Compound, Space group, Theory, Co–Pt nearest-neighbor distance [Å], Fe–Pt nearest-neighbor distance [Å]
orthorhombic FeCo₃Pt₄, "Pmma, #51", r2SCAN, 2.60, 2.65